Simulation summary

r2SCAN gives AlGa$_{2}$N$_{3}$ (space group #156) a unit cell volume (6 atoms) of 66.34 Å³ and a volume per atom of 11.06 Å³.
r2SCAN gives TiNbGaN (space group P-6m2) a unit cell volume of 107.5 Å³ and a number of atoms in the cell of 8.
PBEsol gives La$_{4}$AuAg$_{2}$In (space group #166) a unit cell volume (hexagonal axes) of 646.6 Å³ and a number of atoms in the cell of 24.
Stillinger-Weber (force field) predicts that CdS (space group #186) has a unit cell volume of 496.6 Å³ and a number of formula units Z of 10.
r2SCAN gives Pb3Ge2S3Se2 (space group R3m) a unit cell volume (hexagonal axes, 30 atoms) of 763.2 Å³.
PBEsol predicts that LiBa$_{4}$Ta$_{3}$O$_{12}$ (space group #160) has a unit cell volume (hexagonal axes) of 822.0 Å³ and a number of formula units Z of 3.
PBEsol predicts that Ti$_{4}$GeN$_{2}$ (space group #63) has a unit cell volume (28 atoms) of 337.4 Å³.
PET-OMat-S (machine-learned potential) gives Fe$_{2}$Ni$_{3}$ (space group #139) a unit cell volume of 114.0 Å³ and a number of atoms in the cell of 10.